MgSrBa2 [No. 123] / DFT-PBEsol / cell volume V 191.3 Å³ / number of formula units Z 1
NbBeKO4 [No. 33] / DFT-r2SCAN / unit cell volume (28 atoms) 423.6 Å³
RbK2TlBr4 [P2/m] / DFT-r2SCAN / unit cell volume 301.6 Å³ / number of formula units Z 1 / volume per atom 37.70 Å³
CsSbAsF7 [No. 4] / r²SCAN+D3 / unit cell volume (20 atoms) 377.8 Å³
SnSr4N4 [No. 2] / r²SCAN+U / cell volume V (18 atoms) 347.9 Å³
CdS [No. 36] / PET-OMAD-S (machine-learned potential) / unit cell volume (Z = 4) 198.0 Å³
AlCd2AgTe4 [No. 121] / DFT-r2SCAN / cell volume V (Z = 2) 524.2 Å³
CuTaF8 [Cmcm] / r²SCAN+rVV10 / cell volume V (Z = 4) 535.2 Å³ / volume per atom 13.38 Å³
CdAlInO4 [No. 160] / r²SCAN+D3(BJ)-ATM / cell volume (hexagonal axes, 21 atoms) 255.1 Å³
Li2Sn5 [P4/mbm] / DFT-r2SCAN / cell volume V 327.7 Å³ / number of atoms in the cell 14 / volume per atom 23.41 Å³
AlB2 [No. 191] / DFT-r2SCAN / volume of the unit cell 25.35 Å³ / number of formula units Z 1 / volume per atom 8.450 Å³
CdMg2S2Se [No. 36] / DFT-HSE06 / volume of the unit cell (Z = 4) 591.3 Å³
NiLaAs [No. 109] / r²SCAN+rVV10 / unit cell volume (12 atoms) 243.6 Å³
CoSBr [No. 59] / rev-vdW-DF2 / unit-cell volume (Z = 2) 117.0 Å³ / volume per atom 19.50 Å³
IrIn2 [Fm-3m] / DFT-r2SCAN / conventional cell volume 256.3 Å³ / number of atoms in the cell 12
ZnSiAsP [I212121] / r²SCAN+rVV10 / conventional cell volume 319.2 Å³ / number of formula units Z 4
Cu4Sb4Se3STe4 [No. 6] / rev-vdW-DF2 / cell volume V 409.4 Å³ / number of formula units Z 1
Zn2Cd2SeS3 [No. 5] / DFT (LDA) / volume of the conventional unit cell 353.4 Å³ / number of formula units Z 2 / volume per atom 22.09 Å³
TiAl3-type InPd3 [No. 139] / DFT-r2SCAN / cell volume V 127.9 Å³ / number of formula units Z 2
Cs4KThP3 [C2/m] / r²SCAN+rVV10 / cell volume (Z = 4) 1477 Å³
Cs3RbPb2Sn2 [C2] / r²SCAN+rVV10 / cell volume V 1503 Å³ / number of formula units Z 4
ZnRbP [No. 187] / DFT (LDA) / cell volume 73.02 Å³ / number of formula units Z 1 / volume per atom 24.34 Å³
C4H9NO2Se [No. 2] / HSE06+D3 / unit cell volume (Z = 2) 306.7 Å³
Mg3CdS3Se [No. 156] / DFT-PBEsol / unit cell volume 191.5 Å³ / number of formula units Z 1 / volume per atom 23.94 Å³
VW3N4 [No. 42] / SevenNet-l3i5 (machine-learned potential) / cell volume (Z = 8) 645.5 Å³ / volume per atom 10.09 Å³
MoLiN2 [No. 166] / PET-OMAD-S (machine-learned potential) / conventional cell volume (hexagonal axes, Z = 3) 113.1 Å³ / volume per atom 9.427 Å³
HgAuAgSiSeTe3 [No. 1] / DFT-HSE06 / unit cell volume (8 atoms) 239.3 Å³ / volume per atom 29.91 Å³
BaIrSi [P4/nmm] / DFT-PBEsol / unit cell volume (Z = 2) 161.0 Å³ / volume per atom 26.83 Å³
FeSi4 [No. 69] / HSE12 / volume of the conventional unit cell (20 atoms) 275.9 Å³
C15 Ir2Ca [No. 227] / vdW-DF2 / unit cell volume (24 atoms) 470.1 Å³ / volume per atom 19.59 Å³
GaCdZn [No. 129] / vdW-DF3-opt2 / volume of the conventional unit cell (6 atoms) 112.7 Å³
Mg2Sr4Sb3As [No. 8] / PET-OMat-S (machine-learned potential) / unit cell volume (20 atoms) 668.9 Å³